Task: estimate the r2SCAN+rVV10 result for Ba₈CsO₈ (space group Cmmm).
Answer: unit cell volume (Z = 2) 886.7 Å³ and volume per atom 26.08 Å³

Q: What does r2SCAN give for RhAsP (space group P21/c)?
A: The volume of the unit cell (Z = 4) is 194.9 Å³ and the volume per atom is 16.24 Å³.

Q: What does r2SCAN give for hafnium diphosphide (HfP₂) (space group Pnma)?
A: The unit cell volume is 196.8 Å³, the number of formula units Z is 4 and the volume per atom is 16.40 Å³.

Q: What does r2SCAN+rVV10 give for Ac₂CaTe₇ (space group Cmmm)?
A: The unit cell volume is 684.4 Å³ and the number of formula units Z is 2.

Q: What does r2SCAN give for BaCu₃S₃ (space group Pm3̄n)?
A: The conventional cell volume (14 atoms) is 270.3 Å³.

Task: estimate the r2SCAN result for As₂BaMg (space group Imm2).
Answer: conventional cell volume 438.6 Å³ and number of formula units Z 4

Q: What does HSE06 give for CuGe₅Ni₄ScTi₄ (space group Imm2)?
A: The volume of the unit cell (Z = 2) is 455.4 Å³.

Q: What does r2SCAN give for O₈Sr₆Ti (space group Fm3̄m)?
A: The conventional cell volume (Z = 4) is 1014 Å³.

Q: What does r2SCAN give for rutile MgF2 (space group P42/mnm)?
A: The unit cell volume is 65.04 Å³ and the number of atoms in the cell is 6.

Task: estimate the WC result for Mg₂O₆ScV (space group R3).
Answer: cell volume (hexagonal axes) 314.0 Å³ and number of formula units Z 3

Task: estimate the r2SCAN+rVV10 result for AcMgGeCl (space group R-3m).
Answer: volume of the unit cell (hexagonal axes, 24 atoms) 662.9 Å³ and volume per atom 27.62 Å³

Q: What does PBEsol give for bismuth orthophosphate (BiPO₄) (space group I4₁/a)?
A: The unit cell volume is 280.5 Å³ and the number of atoms in the cell is 24.